We ran r²SCAN on NbV2C2 in R-3m and found that its λ is 0.39, its Σλ_ν/λ for the three lowest phonon branches (ν = 1–3) is 33 %, its superconducting transition temperature is 0.48 K, its superconducting Tc from anisotropic theory is 0.69 K, its McMillan T_c is 0.57 K and its superconducting transition temperature from the Allen–Dynes formula is 0.58 K.
We ran r²SCAN on Y₃GaN in Pm-3m, no. 221 and found that its λ is 0.24, its Σλ_ν/λ for the three lowest phonon branches (ν = 1–3) is 20 %, its superconducting transition temperature is 0.00 K, its superconducting Tc from anisotropic theory is 0.00 K, its renormalized Sommerfeld coefficient γ_0(1 + λ_ep) is 5.4 mJ/(K² mol of formula units) and its spin-summed density of states at the Fermi energy is 0.37 per eV per atom.
When Zr2B in R-3m is calculated with r²SCAN, the λ is 0.53, the Σλ_ν/λ for the three lowest phonon branches (ν = 1–3) is 53 %, the superconducting transition temperature is 1.6 K, the superconducting Tc from anisotropic theory is 1.8 K, the McMillan T_c is 1.8 K and the superconducting transition temperature from the Allen–Dynes formula is 1.8 K.
When AgCr2Te4 in Fd-3m is calculated with PBEsol, the electron-phonon mass enhancement parameter λ of minority-spin carriers is 0.20 and the minority-spin transport electron-phonon coupling constant is 0.20.
When Rh₂CuB in Cmcm, no. 63 is calculated with r²SCAN, the λ is 0.25, the Σλ_ν/λ for the three lowest phonon branches (ν = 1–3) is 29 %, the superconducting transition temperature is 0.00 K, the superconducting Tc from anisotropic theory is 0.00 K, the renormalized Sommerfeld coefficient γ_0(1 + λ_ep) is 7.8 mJ/(K² mol of formula units) and the spin-summed density of states at the Fermi energy is 0.67 per eV per atom.
We ran PBEsol with spin–orbit coupling on MgRhIr₂ in Imm2, no. 44 and found that its λ is 0.26, its Σλ_ν/λ for the three lowest phonon branches (ν = 1–3) is 35 %, its superconducting transition temperature is 0.00 K, its superconducting Tc from anisotropic theory is 0.00 K, its renormalized Sommerfeld coefficient γ_0(1 + λ_ep) is 6.1 mJ/(K² mol of formula units) and its spin-summed density of states at the Fermi energy is 0.52 per eV per atom.
When TmCu2Ge2 in I4/mmm is calculated with r²SCAN, the λ is 0.25, the Σλ_ν/λ for the three lowest phonon branches (ν = 1–3) is 39 %, the superconducting T_c without 4f moments is 0.00 K, the superconducting transition temperature from an anisotropic calculation without 4f moments is 0.00 K, the renormalized Sommerfeld coefficient γ_0(1 + λ_ep) is 2.8 mJ/(K² mol of formula units) and the spin-summed density of states at the Fermi energy is 0.19 per eV per atom.
When TiPt₅Ga in P4/mmm, no. 123 is calculated with r²SCAN, the λ is 0.20, the Σλ_ν/λ for the three lowest phonon branches (ν = 1–3) is 29 %, the superconducting transition temperature is 0.00 K, the superconducting Tc from anisotropic theory is 0.00 K, the renormalized Sommerfeld coefficient γ_0(1 + λ_ep) is 7.1 mJ/(K² mol of formula units) and the spin-summed density of states at the Fermi energy is 0.36 per eV per atom.
When Co4Ga in I4/m is calculated with PBEsol, the electron-phonon mass enhancement parameter λ of minority-spin carriers is 1.09 and the minority-spin transport electron-phonon coupling constant is 1.15.
We ran r²SCAN on NiSi₂ in Fm-3m, no. 225 and found that its λ is 0.27, its Σλ_ν/λ for the three lowest phonon branches (ν = 1–3) is 74 %, its superconducting transition temperature is 0.00 K, its superconducting Tc from anisotropic theory is 0.00 K, its renormalized Sommerfeld coefficient γ_0(1 + λ_ep) is 2.4 mJ/(K² mol of formula units) and its spin-summed density of states at the Fermi energy is 0.27 per eV per atom.
We ran PBEsol with spin–orbit coupling on PdSb2 in Pa-3 and found that its λ is 0.29, its Σλ_ν/λ for the three lowest phonon branches (ν = 1–3) is 24 %, its superconducting transition temperature is 0.00 K, its superconducting Tc from anisotropic theory is 0.00 K, its renormalized Sommerfeld coefficient γ_0(1 + λ_ep) is 2.7 mJ/(K² mol of formula units) and its spin-summed density of states at the Fermi energy is 0.30 per eV per atom. When it is measured, the superconducting temperature is 1.25 K.
We ran r²SCAN on CaBe2Ge2-type SmNi₂As₂ and found that its λ is 0.48, its Σλ_ν/λ for the three lowest phonon branches (ν = 1–3) is 45 %, its superconducting T_c without 4f moments is 0.62 K, its superconducting transition temperature from an anisotropic calculation without 4f moments is 1.4 K, its McMillan T_c neglecting 4f magnetic moments is 0.72 K and its Allen–Dynes T_c neglecting 4f magnetic moments is 0.73 K.
When W₆Ni₆C in Fd-3m, no. 227 is calculated with r²SCAN, the λ is 0.34, the Σλ_ν/λ for the three lowest phonon branches (ν = 1–3) is 3 %, the superconducting transition temperature is 0.00 K, the superconducting Tc from anisotropic theory is 0.00 K, the renormalized Sommerfeld coefficient γ_0(1 + λ_ep) is 33 mJ/(K² mol of formula units) and the spin-summed density of states at the Fermi energy is 0.79 per eV per atom.
We ran r²SCAN on MgNb2B6 in P6/mmm and found that its λ is 0.31, its Σλ_ν/λ for the three lowest phonon branches (ν = 1–3) is 28 %, its superconducting transition temperature is 0.00 K, its superconducting Tc from anisotropic theory is 0.00 K, its renormalized Sommerfeld coefficient γ_0(1 + λ_ep) is 4.8 mJ/(K² mol of formula units) and its spin-summed density of states at the Fermi energy is 0.17 per eV per atom.
When Ba₂Mg₅Zn₅ in Pmmm, no. 47 is calculated with r²SCAN, the λ is 0.48, the Σλ_ν/λ for the three lowest phonon branches (ν = 1–3) is 21 %, the superconducting transition temperature is 0.66 K, the superconducting Tc from anisotropic theory is 0.70 K, the McMillan T_c is 0.78 K and the superconducting transition temperature from the Allen–Dynes formula is 0.80 K.
When RhPtZn2 in Fm-3m is calculated with PBEsol with spin–orbit coupling, the λ is 0.10, the Σλ_ν/λ for the three lowest phonon branches (ν = 1–3) is 48 %, the superconducting transition temperature is 0.00 K, the superconducting Tc from anisotropic theory is 0.00 K, the renormalized Sommerfeld coefficient γ_0(1 + λ_ep) is 3.2 mJ/(K² mol of formula units) and the spin-summed density of states at the Fermi energy is 0.31 per eV per atom.